Calculated properties

Crystal	Space group	Case	Method	Remark	CBM depth below vacuum [eV]
SrLaAgTe3	Cmcm	(011) surface, ending in Ag over Te, from the bulk band edges	HSE06	-	4.17
Na2Te2O5 (sodium ditellurite)	C2/c	(001) surface, terminated by O over Te, Na, 2 O, O, Te, Na, 2 O, Na, Te, O, 2 O, Na, Te, O and TeO, from the bulk band edges	r²SCAN	-	2.11
ZrAuInTe3(010)	P2_1/m	4.1 Å thick layer	PBEsol	-	4.35
TaBa2Li3N4(001)	C2/c	14.4 Å thick layer	HSE06	-	1.09
Hf3S3Se2Te	R3	sheet, 2-layer	HSEsol	doubtful	4.86
AgRb2Cl3(100)	Pnma	terminated by Rb over Cl (out of AgCl), Rb, Cl, Ag (out of AgCl) and Cl, from the bulk band edges	r2SCAN+rVV10	-	0.89
K2S3 (dipotassium trisulfide)	Cmc2_1	(100) surface, 3.6 Å thick layer	PBEsol	-	2.92
NaO2Cl(100)	C2/c	5.8 Å thick layer	r2SCAN+rVV10	-	2.04
BaAs2(011)	Pc	terminated by As over Ba, from the bulk band edges	r2SCAN+rVV10	-	3.27
Ti2ZrPb3O9(010)	Pmm2	terminated by PbO over TiO2, PbO and TiO2, from the bulk band edges	r²SCAN	-	2.40
ordered CdSe0.5Te0.5(100)	Pmn2_1	4.5 Å thick layer	r2SCAN+rVV10	-	3.52
CdCu2GeTe2Se2(11-1)	C2	terminated by CdTeSe over Ge, from the bulk band edges	r2SCAN+rVV10	-	5.09
GeAs4Te7(0001)	P-3m1	terminated by Te over As, Te and Ge, from the bulk band edges	HSE06	-	4.21
Ga2Sr3As4(110)	C2/c	terminated by a half-occupied layer of Sr over As, from the bulk band edges	HSE06	-	1.82
MnSr3Si2O8(0001)	P-3m1	terminated by O over a half-occupied layer of Sr and Si, from the bulk band edges	HSE06	-	0.99
AgYSe2(110)	P-42_1m	terminated by a half-occupied layer of Ag over Se, from the bulk band edges	HSE06	-	4.05
NaBeAs	P63/mmc	(10-10) surface, ending in Be (out of BeAs) over As (out of BeAs) and 2 Na, from the bulk band edges	HSE06	-	1.47
KNiCl3	P63cm	(11-20) surface, ending in KCl over 2 Cl, from the bulk band edges	HSE06	-	2.56
Bi2Sr2O5(001)	P2_1/m	terminated by Bi over 2 O, from the bulk band edges	r²SCAN	-	2.18
Fe7Ca2O11(11-1)	C2/m	terminated by O over FeO, from the bulk band edges	r²SCAN	-	4.65
Ga5PAs2Sb2(010)	Cm	8.2 Å thick layer	BEEF-vdW	-	4.08
MgC2	-	(110) film, about 14 Å thick	PBEsol	-	4.20
wolframite-type GaTaO4	P2/c	(011) surface, ending in O over Ga, from the bulk band edges	r²SCAN	-	3.19
Ga2CoF9(110)	C2/m	terminated by a half-occupied layer of F over GaF, from the bulk band edges	HSE06	-	8.14